First-principles data

- RbTlZn2Bi2 [P-3m1]: PET-OMat-S (machine-learned potential) lowest optical phonon at the zone centre (negative if imaginary) 34.97 cm⁻¹
- nickel antimonide (Ni<sub>3</sub>Sb) [P6<sub>3</sub>/mmc, No. 194]: SCAN density of states within about 0.4 eV of the Fermi level 0.779 states/eV per atom